Computed values

formula & symmetry & theory & remark & result \\
\hline
CdBF4 & C2/m, No. 12 & r²SCAN & - & unit cell volume 341.8 Å³; number of atoms in the cell 24 \\
CaRhGa2 & Cmcm, No. 63 & r²SCAN & - & conventional cell volume 303.8 Å³; number of atoms in the cell 16 \\
GeCr2SiSe6 & R3, No. 146 & rVV10 & - & volume of the unit cell (hexagonal axes) 686.9 Å³; number of formula units Z 3; volume per atom 22.90 Å³ \\
Be3CdTe4 & Cm, No. 8 & PET-OMAD-S (machine-learned potential) & - & volume of the conventional unit cell 399.4 Å³; number of formula units Z 2; volume per atom 24.97 Å³ \\
PtRh3 & Cmmm, No. 65 & GGA-PBEsol & - & cell volume V 111.0 Å³; number of formula units Z 2 \\
Nd2AlVO6 & P2_1/c, No. 14 & r2SCAN+U & - & cell volume 226.0 Å³; number of formula units Z 2 \\
VRu3B & Pm-3m & MS1 & - & unit cell volume (5 atoms) 63.24 Å³; volume per atom 12.65 Å³ \\
W2Ir6SiGe3 & I4mm & GGA-PBEsol & - & volume of the conventional unit cell 341.8 Å³; number of atoms in the cell 24 \\
Li6AsS5At & P1, No. 1 & r²SCAN & - & unit-cell volume (Z = 1) 274.0 Å³; volume per atom 21.08 Å³ \\
SrPdSn & P21/c & r²SCAN & - & cell volume (12 atoms) 320.8 Å³ \\
Ti2Ni5Pd & C222, No. 21 & GGA-PBEsol & doubtful: it relaxed to a cell whose proportions differ from the given one's by over 8% & cell volume V (Z = 2) 190.8 Å³ \\
BaPbAsI & Pmm2, No. 25 & GGA-PBE & - & unit cell volume 205.9 Å³; number of formula units Z 1; volume per atom 51.49 Å³ \\
MgNiIr4Ga2 & P4/mmm, No. 123 & r²SCAN & - & unit cell volume (Z = 1) 109.0 Å³ \\
AgInSeS & I212121 & LDA & - & cell volume 398.2 Å³; number of atoms in the cell 16 \\
calcium zirconium oxide & Cm, No. 8 & rigid-ion Morse (force field) & - & cell volume 400.9 Å³; number of atoms in the cell 30 \\
Sr4MoVO8 & Cmmm, No. 65 & PBE+U & - & unit cell volume 399.6 Å³; number of atoms in the cell 28 \\
In2BP3 & P3m1, No. 156 & PET-OMAD-S (machine-learned potential) & - & conventional cell volume (Z = 1) 123.2 Å³ \\
AcBiSe & I4/mmm, No. 139 & r²SCAN & - & unit-cell volume 385.6 Å³; number of formula units Z 4 \\
Li2CuGe & F-43m, No. 216 & LDA & - & conventional cell volume 193.5 Å³; number of formula units Z 4 \\
TaMnB & P-62m & r²SCAN & - & conventional cell volume (Z = 3) 98.37 Å³ \\
α-titanium(II) oxide & - & LDA & - & volume of the unit cell 203.8 Å³; number of formula units Z 10 \\
CrB-type LaGa & Cmcm, No. 63 & r²SCAN & - & conventional cell volume (Z = 4) 224.2 Å³ \\
Mn3FeAl4 & P4/mmm, No. 123 & r²SCAN & - & unit cell volume 109.0 Å³; number of atoms in the cell 8 \\
ScAlN2 & P3m1, No. 156 & GGA-PBE & - & cell volume 50.33 Å³; number of formula units Z 1 \\
LuBiAl2O6 & P4/mmm, No. 123 & SevenNet-l3i5 (machine-learned potential) & - & unit cell volume (Z = 1) 104.2 Å³ \\
Ti2CrIr & P4/mmm, No. 123 & HSE12s & - & conventional cell volume (Z = 1) 56.08 Å³; volume per atom 14.02 Å³ \\
Ti2VRu6SnGe2 & I4/mmm, No. 139 & GGA-PBEsol & - & cell volume V 334.8 Å³; number of atoms in the cell 24; volume per atom 13.95 Å³ \\
La3YS6 & P3m1, No. 156 & r²SCAN & - & cell volume V (Z = 1) 260.6 Å³ \\
α-CsPbI3 & Pm-3m & r2SCAN+rVV10 & - & volume of the conventional unit cell (5 atoms) 246.4 Å³; volume per atom 49.27 Å³ \\
Mn2SnBi & P-6m2, No. 187 & r²SCAN & - & unit cell volume (4 atoms) 90.20 Å³; volume per atom 22.55 Å³ \\
Nb4MoGe3 & I4/mcm, No. 140 & r²SCAN & - & unit cell volume 521.6 Å³; number of formula units Z 4; volume per atom 16.30 Å³ \\
ordered Cd0.5Zn0.5Te & R-3m, No. 166 & GGA-PBEsol & - & unit cell volume (hexagonal axes) 295.5 Å³; number of atoms in the cell 12 \\